Simulation summary

r²SCAN gives tetragonal PaPS in #139 a nearest-neighbour P–P distance of 2.73 Å, a first-neighbor distance r(Pa–P) of 2.80 Å and a first-neighbor distance r(Pa–S) of 2.86 Å.